Calculated properties

compound & symmetry & method & conventional cell volume [Å³] & number of atoms in the cell & volume per atom [Å³] \\
\hline
Cs2VI2Br4 & I4/mmm & r²SCAN+U+rVV10 & 643.5 & 18 & 35.75 \\
Tutton salt Rb2Zn(SO4)2·6H2O & - & r²SCAN+U+rVV10 & 658.4 & 62 & 10.62 \\